formula; symmetry; theory; elongation of the Wulff shape; flatness of the equilibrium crystal shape; percentage of total facet area from the dominant form in the equilibrium morphology [%]; average surface energy of the equilibrium crystal shape [J/m2]; E_f of a 5 nm nanoparticle [eV/atom]; sphericity Ψ of the equilibrium particle shape
Ca10Bi4O3; I4/mmm, No. 139; r2SCAN+rVV10; 1; 1.67; 46; 0.45; -1.653; 0.84